Calculated properties

- CaRhRuO6 (space group P-31c, No. 163): r²SCAN slope of E_g versus pressure -11.0 meV/GPa, calculated ∂E_g/∂(ln V) 1.02 eV, calculated V(∂E_g^dir/∂V) 0.83 eV, d ln μ/d ln V of the magnetic moment μ 0.57, modulus of hydrostatic compression 92.8 GPa
- NaBa2Cu3S5 (space group C2/m, No. 12): r²SCAN slope of E_g versus pressure -37.5 meV/GPa, calculated ∂E_g/∂(ln V) 1.99 eV, calculated V(∂E_g^dir/∂V) 1.75 eV, modulus of hydrostatic compression 53.1 GPa
- Na3AlAs2 (space group Ibam, No. 72): r²SCAN slope of E_g versus pressure 172 meV/GPa, calculated ∂E_g/∂(ln V) -4.12 eV, calculated V(∂E_g^dir/∂V) -3.77 eV, modulus of hydrostatic compression 23.9 GPa
- Fr2SnI6 (space group Fm-3m, No. 225): r2SCAN+rVV10 slope of E_g versus pressure -213 meV/GPa, calculated ∂E_g/∂(ln V) 2.86 eV, calculated V(∂E_g^dir/∂V) 2.86 eV, modulus of hydrostatic compression 13.4 GPa
- C6H16Cl4N2Pb (space group P21/c): r2SCAN+rVV10 slope of E_g versus pressure -51.2 meV/GPa, calculated ∂E_g/∂(ln V) 0.85 eV, calculated V(∂E_g^dir/∂V) 0.85 eV, modulus of hydrostatic compression 16.6 GPa
- BaMg2P2 (space group Fddd, No. 70): r2SCAN+rVV10 slope of E_g versus pressure -17.1 meV/GPa, calculated ∂E_g/∂(ln V) 0.92 eV, calculated V(∂E_g^dir/∂V) 0.87 eV, modulus of hydrostatic compression 54.0 GPa
- Zn2P2O7 (space group P-1): r²SCAN slope of E_g versus pressure 17.5 meV/GPa, calculated ∂E_g/∂(ln V) -1.09 eV, calculated V(∂E_g^dir/∂V) -3.32 eV, modulus of hydrostatic compression 62.3 GPa
- KFe2(HSeO3)(SeO3)3 (space group P2, No. 3): r2SCAN+U slope of E_g versus pressure 32.1 meV/GPa, calculated ∂E_g/∂(ln V) -1.38 eV, calculated V(∂E_g^dir/∂V) -1.38 eV, d ln μ/d ln V of the magnetic moment μ -0.01, modulus of hydrostatic compression 42.9 GPa
- ZnN2F2 (space group P-3m1, No. 164): r2SCAN+rVV10 slope of E_g versus pressure 103 meV/GPa, calculated ∂E_g/∂(ln V) -2.15 eV, calculated V(∂E_g^dir/∂V) -2.15 eV, modulus of hydrostatic compression 20.9 GPa
- SiP (space group R-3m, No. 166): r2SCAN+rVV10 slope of E_g versus pressure -267 meV/GPa, calculated ∂E_g/∂(ln V) 8.00 eV, calculated V(∂E_g^dir/∂V) 2.21 eV, modulus of hydrostatic compression 29.9 GPa
- C18H16CdN14O2 (space group P-1, No. 2): r2SCAN+rVV10 slope of E_g versus pressure -55.1 meV/GPa, calculated ∂E_g/∂(ln V) 1.27 eV, calculated V(∂E_g^dir/∂V) 1.32 eV, modulus of hydrostatic compression 23.0 GPa
- NaSiBO4 (space group P63, No. 173): r²SCAN slope of E_g versus pressure 71.0 meV/GPa, calculated ∂E_g/∂(ln V) -6.55 eV, calculated V(∂E_g^dir/∂V) -6.55 eV, modulus of hydrostatic compression 92.3 GPa